Formula & Symmetry & Method & Result \\
\hline
Al3Pt & Pm-3m & r2SCAN & unit cell volume 59.28 Å³; number of atoms in the cell 4; volume per atom 14.82 Å³ \\
NbPtS2Se2 & C2/m & rVV10 & unit cell volume (12 atoms) 264.8 Å³ \\
Pd2Sn4Bi3 & R-3m & r2SCAN & unit cell volume (hexagonal axes, 27 atoms) 724.4 Å³ \\
rock-salt PbSe & - & vdW-DF-cx & unit cell volume 235.3 Å³; number of formula units Z 4 \\